DFT results

strained cells' levels (r2SCAN, without spin-orbit coupling) run on monoclinic Po1 Se2 (C2/m) finished: hole deformation potential = 2.9 eV
strained cells' levels (r2SCAN, without spin-orbit coupling) run on clinoenstatite-type magnesium metagermanate finished: hole deformation potential = 1.8 eV